{"formula": "MgCd2ZnSe4", "sg": "Amm2", "xc": "r2SCAN meta-GGA", "conventional cell volume [Å³]": 425.2, "number of formula units Z": 2}
{"formula": "nickeline (nickel arsenide)", "xc": "DFT (PBE)", "conventional cell volume (4 atoms) [Å³]": 58.22}
{"formula": "CsKMgS2", "sg": "P-4m2", "xc": "DFT (PBEsol)", "conventional cell volume [Å³]": 149.0, "number of formula units Z": 1}
{"formula": "iron pyrite (FeS2)", "xc": "WC", "conventional cell volume (12 atoms) [Å³]": 153.3}
{"formula": "NaMn3(CO3)4", "sg": "R32", "xc": "r2SCAN+U", "conventional cell volume (hexagonal axes, 60 atoms) [Å³]": 641.4, "volume per atom [Å³]": 10.69}
{"formula": "K3TaBi2O9", "sg": "P4/mmm", "xc": "r2SCAN meta-GGA", "conventional cell volume [Å³]": 210.5, "number of formula units Z": 1, "volume per atom [Å³]": 14.03}
{"formula": "Ca2Ni3Ir", "sg": "R-3m", "xc": "r2SCAN meta-GGA", "conventional cell volume (hexagonal axes, Z = 3) [Å³]": 281.7}
{"formula": "niobium tin carbide MAX phase", "xc": "r2SCAN meta-GGA", "conventional cell volume (8 atoms) [Å³]": 127.2, "volume per atom [Å³]": 15.90}
{"formula": "Sr2LaNpO6", "sg": "P21/c", "xc": "r2SCAN+U", "conventional cell volume (Z = 2) [Å³]": 325.0}
{"formula": "Na2LiCdCl5", "sg": "Cmc21", "xc": "r2SCAN meta-GGA", "conventional cell volume (36 atoms) [Å³]": 822.6, "volume per atom [Å³]": 22.85}
{"formula": "MgS (magnesium sulphide)", "sg": "Cmcm", "xc": "r2SCAN+rVV10", "conventional cell volume (Z = 4) [Å³]": 159.8}
{"formula": "BaSrHfPbO6", "sg": "F-43m", "xc": "LAK", "conventional cell volume [Å³]": 604.9, "number of atoms in the cell": 40}